tetragonal ScTi2N3 [I4/mmm] / PBEsol / electrical resistivity of a square nanowire 8 nm wide at 300 K: 29.9 μΩ cm